| Formula | Space group | observed | Theory | Result |
|---|---|---|---|---|
| SrNpN3 | C2/m | - | r2SCAN | cohesive energy 5.27 eV/atom; density 8.20 g/cm³; formation energy with spin-orbit coupling -1.204 eV/atom |
| α-Ce(SO4)2·4H2O | - | Ce(SO4)2(H2O)4 (phase not stated): density = 2.892 g/cm³ (298 K, orange form) | r²SCAN+rVV10 | cohesive energy 4.34 eV/atom; density 3.00 g/cm³ |
| RbUTeSe | R3m | - | r²SCAN+rVV10 | cohesive energy 4.41 eV/atom; density 6.17 g/cm³; formation energy with spin-orbit coupling -1.369 eV/atom |
| Zr5C4 | R-3m | - | r2SCAN | cohesive energy 7.45 eV/atom; density 6.39 g/cm³ |
| LaCe3B24 | P4/mmm | - | r2SCAN | cohesive energy 6.47 eV/atom; density 4.80 g/cm³ |
| CoPd3 | I4/mmm | - | r2SCAN | cohesive energy 4.24 eV/atom; density 11.06 g/cm³ |
| Ca5Ag | C2/m | - | r2SCAN | cohesive energy 2.28 eV/atom; density 2.30 g/cm³ |
| SrCa2Ag | P4/mmm | - | r2SCAN | cohesive energy 2.33 eV/atom; density 3.15 g/cm³ |
| Ce2NHCl2 | Ibam | - | r2SCAN | cohesive energy 4.98 eV/atom; density 5.25 g/cm³ |
| Ce5Ga3 | I4/mcm | - | r2SCAN | cohesive energy 4.00 eV/atom; density 7.15 g/cm³ |
| Li4Ce3PaSe8 | R-3m | - | r2SCAN | cohesive energy 4.61 eV/atom; density 5.42 g/cm³; formation energy with spin-orbit coupling -1.804 eV/atom |
| La5Y4Sc | P4/mmm | - | r2SCAN | cohesive energy 3.98 eV/atom; density 5.22 g/cm³ |
| Na2UNp2Se6 | C2/m | - | r²SCAN+rVV10 | cohesive energy 4.78 eV/atom; density 6.54 g/cm³; formation energy with spin-orbit coupling -1.631 eV/atom |
| Ba6AgAu | R-3 | - | r2SCAN | cohesive energy 2.58 eV/atom; density 4.27 g/cm³ |
| 3C-GaP | - | cohesive energy = 3.56 eV per atom (bulk 3D crystal) | AFQMC | cohesive energy 3.761 eV/atom |
| NbPt | Pmma | - | r2SCAN | cohesive energy 6.75 eV/atom; density 14.7 g/cm³; formation energy with spin-orbit coupling -0.685 eV/atom |
| Cs3NaNp2Te6 | C2/m | - | r²SCAN+rVV10 | cohesive energy 3.62 eV/atom; density 5.73 g/cm³; formation energy with spin-orbit coupling -1.253 eV/atom |